zinc-blende Si0.5Ge0.5, vacancy-fluorine pair (V(Si)–F(i)), an ordered alloy; HSE06 (remark: v_Si–F_i(+1) can rearrange into a lower defect; shallow levels aren't counted); max. stable charge state: 1 e
BaPd3Cu2 (P6/mmm), (10-11) face, terminated by a half-occupied layer of Cu, with BaPd2 beneath; r²SCAN; work function Φ: 3.41 eV
Sr6CaHf(BO3)6 (R-3); HSE06; clamped-ion dielectric permittivity ε(∞): 2.94; refractive index n: 1.71; double refraction: 0.020; reflectance in the transparent region below the gap: 0.069; electronic polarizability volume: 38.1 Å³ per formula unit
PdNF (P-1), (110) face, PdNF-terminated, with PdNF beneath; r2SCAN+rVV10; displacement of surface fluorine atoms away from the middle of the slab: 0.03 angstrom; displacement of surface palladium atoms away from the middle of the slab: 0.04 angstrom; displacement of surface nitrogen atoms away from the middle of the slab: 0.13 angstrom
CsK2TiF6 (P21/c); r2SCAN+U; Cs-site V_zz: -12.5 ×10²¹ V/m²; (V_xx − V_yy)/V_zz at the Cs site: 0.54; unsigned quadrupole coupling constant (QCC) of Cs: 1.04 MHz; highest Cs NQR frequency: 0.216 MHz; K-site V_zz: -1.73 ×10²¹ V/m²; (V_xx − V_yy)/V_zz at the K site: 0.98
In2Se3 (Cc), Se vacancy, site 4a at 0.12 0.42 0.35, in the growth that favours it most; r2SCAN+rVV10 with HSE06 band edges; formation energy (charge +2, Fermi level at VBM): 0.64 eV; formation energy (charge +1, Fermi level at VBM): 1.43 eV; formation energy (charge 0, Fermi level at VBM): 0.55 eV; formation energy (charge -1, Fermi level at VBM): 2.28 eV; formation energy (charge -2, Fermi level at VBM): 4.07 eV
RbK2VBr6 (R3); r2SCAN+U+rVV10; formation energy from the elements: -1.57 eV/atom
Zn2SnGeN4 (Pmn21), (120) face, ZnN-terminated, with Sn, N and ZnN beneath, from the bulk band edges; r²SCAN; surface ionization potential: 5.17 eV
Na2Ni3O5 (C2/m); r2SCAN+U (remark: the magnetic order is undecided); net spin moment: 0.20 μB per atom
HfO2 (Pca21), H substituting for O (4-fold site), 1 in 16; r²SCAN; length of lattice vector a: 5.246 angstrom; b lattice parameter: 5.044 angstrom; lattice parameter c: 5.026 angstrom; average nearest-neighbor distance at the 4-coordinate dopant site: 2.214 angstrom; relative variation of the volume per atom: -0.424 %
TiAl2 on AlGaAs2(110); r²SCAN; interface energy: 0.91 J m-2
BiNb4Se8 (Imm2); r²SCAN; calculated energy gap: 0.00 eV
Pd5SnTe2 (I4/mmm), +1% biaxial strain in the (001) plane; r2SCAN+D3(BJ); average volume per atom: 19.8 Å³/atom
P41212 SiO2(101) on R-3 ZnSnF6(01-12); r2SCAN+rVV10 with HSE06 band edges; ΔE_v (SiO2 relative to ZnSnF6): 1.66 eV; ΔE_c (SiO2 relative to ZnSnF6): 2.89 eV
Ce2U3O10 (P-1); r2SCAN+U; number of electrons in occupied 5f states per U atom: 2.6; occupied U 5f band center relative to the Fermi level: -1.86 eV; number of electrons in occupied 2p states per O atom: 4.7; occupied O 2p band center relative to the Fermi level: -4.21 eV
NaNi2In2 (C2/m); PET-OMat-S (machine-learned potential); compression modulus: 51 GPa